SnGeS2 (Pmc21); r2SCAN+rVV10; isochoric heat capacity (50 K): 34.0 J/(mol K); isochoric heat capacity (100 K): 63.6 J/(mol K); isochoric heat capacity (200 K): 87.2 J/(mol K); isochoric heat capacity (298 K): 93.6 J/(mol K); isochoric heat capacity (600 K): 98.0 J/(mol K); isochoric heat capacity (1000 K): 99.2 J/(mol K)
AgPt3 (Pmmm); r²SCAN; lowest optical phonon at the zone centre (negative if imaginary): 74.88 cm⁻¹; mean linear thermal expansion coefficient at 300 K: 10.65 10⁻⁶/K; mean Grüneisen parameter at 300 K: 2.626; heat capacity at constant pressure at 300 K: 102.48 J/(mol K); entropy at 298.15 K: 166.08 J/(mol K)
Ni$_{12}$CoGe$_{3}$ (P4/mmm); r²SCAN; energy above hull: 16 meV/atom; cohesive energy: 4.68 eV/atom; states at Fermi level: 0.61 per eV per atom; unenhanced Sommerfeld coefficient: 23.0 mJ/(mol K²); density: 9.30 g/cm³
Ga$_{5}$Be$_{2}$Ti$_{8}$Hf$_{12}$Sb$_{9}$ (P$\bar{6}$2m), element: Sb; r2SCAN+rVV10, harmonic, at constant volume; harmonic heat capacity at 298 K by r2SCAN: 832 J/(mol K)